Crystal & Symmetry & Theory & Calculated energy gap [eV] \\
\hline
monoclinic CsHS & P21/m & DFT-r2SCAN & 3.67 \\